Calculated properties

formula	space group	method	result
Na2PtO2	Immm	rev-vdW-DF2	unit cell volume 138.2 Å³; number of formula units Z 2
akimotoite (MgSiO3)	-	HSE06+D3	unit cell volume (hexagonal axes) 255.9 Å³; number of atoms in the cell 30
GaAlN2	R3m	PET-OMat-S (machine-learned potential)	unit cell volume (hexagonal axes) 134.3 Å³; number of formula units Z 3; volume per atom 11.19 Å³
Fe3CoPdIr	P3m1	r²SCAN	unit cell volume 77.91 Å³; number of formula units Z 1
CN	P63mc	MS-PBEl	unit cell volume (Z = 2) 25.63 Å³
α-ThSi2-type CaSi2	-	r²SCAN	unit cell volume 245.7 Å³; number of formula units Z 4; volume per atom 20.47 Å³
LaMg2GaO5	P-1	r²SCAN	unit cell volume (Z = 8) 851.0 Å³
TaFeNi2	I4/mmm	BEEF-vdW	unit cell volume 101.2 Å³; number of atoms in the cell 8
zinc-blende SiGe	F-43m	MS0	unit cell volume 169.8 Å³; number of formula units Z 4
rock-salt PbTe	Fm-3m	r²SCAN	unit cell volume 277.5 Å³; number of atoms in the cell 8
Bi2Sb4O8BrCl	I4/mmm	AM05	unit cell volume 532.7 Å³; number of atoms in the cell 32
rutile FeF2	-	r2SCAN+U	unit cell volume (Z = 2) 73.50 Å³
α-V2O5	Pmmn	GGA-PBEsol	unit cell volume (14 atoms) 178.0 Å³
Sr2HfZrO6	Fm-3m	SCAN	unit cell volume 559.0 Å³; number of atoms in the cell 40
NbCo3B2	P6/mmm	PET-OMat-S (machine-learned potential)	unit cell volume 59.61 Å³; number of formula units Z 1
Ba4Ge3O10	I4/mmm	GGA-PBEsol	unit cell volume (Z = 2) 442.8 Å³; volume per atom 13.02 Å³
SrPbO3	Imma	LAK	unit cell volume 306.8 Å³; number of formula units Z 4
Ag6AlPb	Pmm2	GGA-PBE	unit cell volume (Z = 1) 152.1 Å³; volume per atom 19.01 Å³
Li3Ga3N4	R3m	HSE	unit cell volume (hexagonal axes, 60 atoms) 601.2 Å³
AlSiSe	R-3m	optB88-vdW	unit cell volume (hexagonal axes, Z = 6) 429.0 Å³
LiCuO2	C2/m	SevenNet-l3i5 (machine-learned potential)	unit cell volume (8 atoms) 78.21 Å³; volume per atom 9.776 Å³
12R-BaFeO3	R-3m	r2SCAN+U	unit cell volume (hexagonal axes) 784.8 Å³; number of atoms in the cell 60
BaTa2O6	C2/m	GGA-PBE	unit cell volume 289.6 Å³; number of formula units Z 2; volume per atom 16.09 Å³
CV2	P-3m1	HSE	unit cell volume 31.46 Å³; number of atoms in the cell 3; volume per atom 10.49 Å³
SrCa(OH)2Br2	P3m1	r²SCAN	unit cell volume 149.8 Å³; number of formula units Z 1; volume per atom 18.72 Å³
BaLaPd2P2	P-3m1	MS0	unit cell volume 135.8 Å³; number of atoms in the cell 6
ZrTi2B2O	Cmmm	GGA-PBE	unit cell volume (12 atoms) 133.1 Å³
Ga17SbO18(AsO4)6	P1	r2SCANh	unit cell volume (66 atoms) 768.2 Å³
AuIn2BiSe2	I-4m2	r²SCAN	unit cell volume 372.9 Å³; number of atoms in the cell 12; volume per atom 31.07 Å³
HfFeSb	F-43m	r²SCAN	unit cell volume (Z = 4) 229.6 Å³
Ni2As	P-62m	PW91	unit cell volume 114.3 Å³; number of atoms in the cell 9
La2O2(SO4)	C2/c	r²SCAN	unit cell volume 495.7 Å³; number of formula units Z 4; volume per atom 13.77 Å³